Compound, Space group, Case, Functional, Remark, Lattice thermal conductivity within one 100 nm grain (a) [W/(m K)], Lattice thermal conductivity within one 100 nm grain (b) [W/(m K)], Lattice thermal conductivity within one 100 nm grain (c) [W/(m K)]
Y3BiS6, R-3, at 300 K, r²SCAN+rVV10, -, 1.8, 1.8, 1.8
Ba4CaTe5, R-3m, at 300 K, r²SCAN+rVV10, -, 2.9, 2.9, 2.7
KNaZnO2, C2/c, at 300 K, DFT-r2SCAN, -, 1.7, 0.96, 2.1
CsHoZnSe3, Cmcm, at 300 K, r²SCAN+rVV10, -, 2.1, 0.51, 1.2
LiSrPO4, P61, at 300 K, DFT-r2SCAN, -, 1.3, 1.3, 1.5
YbNbO4, C2/c, at 600 K, DFT-r2SCAN, -, 2.7, 2.2, 2.7
BaGeSi3O9, P-6c2, at 600 K, DFT-r2SCAN, -, 1.7, 1.7, 3.4
CoMn2Ti2S8, C2/m, at 300 K, DFT-r2SCAN, "metallic, and in good metals electrons carry most of the heat; the lattice part leaves out scattering by electrons, so may be too high", 1.4, 3.2, 1.7
CaGe2O5, Pbam, at 300 K, DFT-r2SCAN, -, 4.2, 6.9, 7.4
GeRuS, Pmn21, at 600 K, DFT-r2SCAN, -, 9.1, 5.7, 5.7
Mg2Ge3O8, C2/m, at 600 K, DFT-r2SCAN, -, 4.1, 6.8, 7.5
RbCaSb, P4/nmm, at 600 K, r²SCAN+rVV10, -, 0.79, 0.79, 0.43